1. HgMg5S4Te2 (R3): PET-MAD-S 1.6+D3(BJ) (machine-learned potential) unit cell volume (hexagonal axes) 938.1 Å³, number of atoms in the cell 36
2. Fe7Ge (Fm-3m): r2SCAN meta-GGA unit cell volume 389.8 Å³, number of formula units Z 4